Simulation summary

| Crystal | Symmetry | System | Functional | Result |
|---|---|---|---|---|
| YAgTe2 | P3m1 | temperature: 600, bands: hse06, doping: 20 | r²SCAN's bands fitted to HSE06's (with spin-orbit coupling) | bandgap of the input band structure (HSE06 with spin-orbit coupling, negative if the bands overlap) 1.43 eV |
| Ti2HfKO6 | P21 | - | r²SCAN+U | density 5.96 g/cm3; energy above the convex hull of competing phases 82 meV atom⁻¹ |